## MgLaSr2 [P4mm, no. 99]
r2SCAN meta-GGA results
elastic constant C11: 33.3 GPa
elastic constant C12: 11.1 GPa
elastic constant C13: 12.3 GPa
elastic constant C33: 25.3 GPa
elastic constant C44: 14.5 GPa
elastic constant C66: 14.9 GPa

## Zr4ScP5 [I4/mmm, no. 139]
r2SCAN meta-GGA results
elastic constant C11: 237 GPa
elastic constant C12: 126 GPa
elastic constant C13: 41.5 GPa
elastic constant C33: 316 GPa
elastic constant C44: 55.6 GPa
elastic constant C66: 139 GPa

## Sc2NbZn6 [P6/mmm]
r2SCAN meta-GGA results
elastic constant C11: 219 GPa
elastic constant C12: 54.7 GPa
elastic constant C13: 62.4 GPa
elastic constant C33: 155 GPa
elastic constant C44: 69.7 GPa

## TiCaO3 [Imma, no. 74]
r2SCAN meta-GGA results
elastic constant C44: 103 GPa
elastic constant C55: 79.9 GPa
elastic constant C66: 98.3 GPa

## MgSrP3O2N5 [P21/c, no. 14]
r2SCAN meta-GGA results
elastic constant C11: 167 GPa
elastic constant C12: 75.4 GPa
elastic constant C13: 68.3 GPa
elastic constant C22: 206 GPa
elastic constant C23: 109 GPa
elastic constant C33: 173 GPa

## Fe2La2C3 [C2/m, no. 12]
r2SCAN meta-GGA results
elastic constant C44: 27.9 GPa
elastic constant C55: 51.7 GPa
elastic constant C66: 79.4 GPa
elastic constant C15: -3.6 GPa
elastic constant C25: 12.2 GPa
elastic constant C35: 19.8 GPa

## CrMnGaC [P-3m1]
r2SCAN meta-GGA results
elastic constant C11: 295 GPa
elastic constant C12: 79.0 GPa
elastic constant C13: 86.1 GPa
elastic constant C33: 297 GPa
elastic constant C44: 121 GPa
elastic constant C14: -3.2 GPa

## IrSnS3 [P21/m, no. 11]
r2SCAN+rVV10 results
elastic constant C11: 126 GPa
elastic constant C12: 41.3 GPa
elastic constant C13: 22.5 GPa
elastic constant C22: 171 GPa
elastic constant C23: 25.1 GPa
elastic constant C33: 48.1 GPa

## Pd13S2 [P-1, no. 2]
r2SCAN meta-GGA results
elastic constant C45: -5.7 GPa
elastic constant C46: 0.8 GPa
elastic constant C56: -1.3 GPa

## TaMnBa4O8 [Cmmm, no. 65]
r2SCAN+U results
remark: elastically unstable
elastic constant C44: 41.5 GPa
elastic constant C55: -5.2 GPa
elastic constant C66: 40.9 GPa

## ZnInAlSe4 [I-4]
r2SCAN+rVV10 results
elastic constant C16: 1.5 GPa

## BaMg(SO4)2 [R-3]
r2SCAN meta-GGA results
elastic constant C15: 0.9 GPa

## Cu2MgSnSe4 [P-42m]
r2SCAN meta-GGA results
elastic constant C11: 77.8 GPa
elastic constant C12: 51.2 GPa
elastic constant C13: 49.7 GPa
elastic constant C33: 77.6 GPa
elastic constant C44: 30.7 GPa
elastic constant C66: 33.1 GPa

## V5As3 [I4/mcm, no. 140]
r2SCAN meta-GGA results
elastic constant C11: 243 GPa
elastic constant C12: 68.4 GPa
elastic constant C13: 49.0 GPa
elastic constant C33: 229 GPa
elastic constant C44: 82.7 GPa
elastic constant C66: 109 GPa

## WGe2 [Pnma, no. 62]
r2SCAN meta-GGA results
elastic constant C44: 130 GPa
elastic constant C55: 136 GPa
elastic constant C66: 144 GPa

## WP3O9 [Cc, no. 9]
r2SCAN+U results
elastic constant C11: 99.1 GPa
elastic constant C12: 38.1 GPa
elastic constant C13: 24.0 GPa
elastic constant C22: 105 GPa
elastic constant C23: 45.7 GPa
elastic constant C33: 64.5 GPa

## Mg7H4As6O24 [P-1, no. 2]
r2SCAN meta-GGA results
elastic constant C45: -2.8 GPa
elastic constant C46: -3.3 GPa
elastic constant C56: -0.8 GPa

## Zn3MgSb3 [R-3, no. 148]
r2SCAN meta-GGA results
elastic constant C11: 69.6 GPa
elastic constant C12: 38.4 GPa
elastic constant C13: 25.6 GPa
elastic constant C33: 59.5 GPa
elastic constant C44: 16.0 GPa
elastic constant C14: 0.0 GPa

## RhRuLa2B2N2 [P-4m2, no. 115]
r2SCAN meta-GGA results
elastic constant C11: 230 GPa
elastic constant C12: 158 GPa
elastic constant C13: 128 GPa
elastic constant C33: 297 GPa
elastic constant C44: 68.2 GPa
elastic constant C66: 107 GPa

## Al4Ga2Ba [Cmmm, no. 65]
r2SCAN meta-GGA results
elastic constant C44: 51.9 GPa
elastic constant C55: 33.8 GPa
elastic constant C66: 48.1 GPa

## Al3CuNi2 [P4/mmm, no. 123]
r2SCAN meta-GGA results
elastic constant C11: 213 GPa
elastic constant C12: 140 GPa
elastic constant C13: 138 GPa
elastic constant C33: 208 GPa
elastic constant C44: 127 GPa
elastic constant C66: 130 GPa

## Sn3In4O12 [P1, no. 1]
r2SCAN meta-GGA results
elastic constant C24: -4.9 GPa
elastic constant C25: -10.8 GPa
elastic constant C26: 31.0 GPa
elastic constant C34: 24.2 GPa
elastic constant C35: 0.5 GPa
elastic constant C36: -21.4 GPa

## MnFe3Si8 [P4/mmm]
r2SCAN meta-GGA results
elastic constant C11: 294 GPa
elastic constant C12: 125 GPa
elastic constant C13: 111 GPa
elastic constant C33: 472 GPa
elastic constant C44: 139 GPa
elastic constant C66: 126 GPa

## In3MgSr3 [C2/m, no. 12]
r2SCAN meta-GGA results
elastic constant C46: 2.1 GPa